formula	space group	theory	result
WAg	Cmmm	SCAN	conventional cell volume (Z = 2) 64.28 Å³
Hf2VIrO8	Cmm2	PET-OMAD-S (machine-learned potential)	cell volume (Z = 2) 269.3 Å³
Tb₇RhI₁₂	R3̄	HSE06 hybrid DFT	volume of the conventional unit cell (hexagonal axes) 2344 Å³; number of formula units Z 3
w-BN	-	PET-MAD-S 1.6 (machine-learned potential)	unit-cell volume (4 atoms) 23.56 Å³
MoZn3	Pm-3m	DFT (PBEsol)	unit cell volume (4 atoms) 55.04 Å³; volume per atom 13.76 Å³
Ga₂AlP₃	P3m1	DFT (PBE)	unit cell volume 125.2 Å³; number of atoms in the cell 6; volume per atom 20.87 Å³
β-cristobalite-type GeO₂	I4̄2d	HSE06 hybrid DFT	unit cell volume (Z = 4) 198.7 Å³
IrRhCoCu	P3m1	PET-OMat-S (machine-learned potential)	unit cell volume (4 atoms) 52.55 Å³
LaCu₅Ga₂	Immm	r2SCAN meta-GGA	unit cell volume (16 atoms) 257.6 Å³
LuAg2	I4/mmm	r2SCAN meta-GGA	unit cell volume (6 atoms) 120.4 Å³
In₄Al₄Se₃S₅	Cc	r2SCAN meta-GGA	unit cell volume (64 atoms) 1722 Å³
TaNiRh	C2	optPBE-vdW	unit cell volume (Z = 2) 87.09 Å³